Simulation summary

| Crystal | Space group | System | Functional | Remark | Result |
|---|---|---|---|---|---|
| Y2CuS2Te2O14 | P-1 | Se substituting for S, 1 in 6 | HSE | doubtful | calculated widest gap near the Fermi level 4.114 eV |
| Sn2TeS6 | P-31m | conduction-band electrons | HSE06 + SOC | - | Seebeck coefficient at 300 K (doping 1e+18 per cm³) -570 μV/K; Seebeck coefficient at 300 K (doping 1e+19 per cm³) -374 μV/K; Seebeck coefficient at 300 K (doping 1e+20 per cm³) -192 μV/K; Seebeck coefficient at 300 K (doping 1e+21 per cm³) -65 μV/K |
| AuAl | P-6m2 | In on the Al site (In_Al), dopant: In, 8.33% | WC | - | density of states within about 0.4 eV of the Fermi level 0.273 states/eV per atom |
| BaAg2 | I41/amd | - | r²SCAN | - | states at the Fermi level per eV per atom of its element (Ba 5d) 0.73; states at the Fermi level per eV per atom of its element (Ag 4d) 0.028 |
| CdMoSbO6 | P4_2nm | - | r2SCAN+U | - | sizes of spin moments (with spin-orbit coupling, Mo) 0.54 μB |
| Ru5Ni | P-6m2 | external pressure of 5 GPa | PET-OMat-S (machine-learned potential) | - | lowest optical phonon at the zone centre (negative if imaginary) 84.14 cm⁻¹ |
| monolayer WSe2 on Bi(0001) | - | - | r2SCAN+rVV10 with HSE06 band edges | this method failed a lab check: a barrier's change between two contacts, against spectra | electron barrier 0.439 eV; hole barrier 1.31 eV |
| TlCoNbS3 | P2_1/m | - | r²SCAN | - | magnetic moment 0.00 μB/atom |
| Ga3AlPAs3 | Amm2 | +1.5% biaxial strain in the (001) plane, other dimensions held | GGA-PBEsol | - | calculated band gap 0.65 eV |
| TaNb3C4 | Cmmm | - | r²SCAN | - | formation energy -0.65 eV/atom |
| Zr3Co4Ge4 | Immm | (001) plane strained biaxially by -2.4%, remaining dimensions unchanged | r²SCAN | without LO-TO splitting | highest zone-center phonon 331 cm-1 |
| Y2BeO4 | Pnma | for T = 300 K | r²SCAN | - | frequency below which heat is carried in 100 nm grains (50%) 101 cm-1; frequency below which heat is carried in 100 nm grains (90%) 312 cm-1 |